r²SCAN run on La2Zr3RuSn2 (P4/mmm) finished: magnetic moment = 0.00 μB per formula unit
r²SCAN run on Ni2Pd2Be (I4/mmm) finished: magnetic moment = 0.00 μB per formula unit
PBE run on Ir4BaB4 (P42/n) finished: magnetic moment = 0.00 μB per formula unit
PBEsol run on Nb5Sr2O9 (P4/mmm) finished: magnetic moment = 0.00 μB per formula unit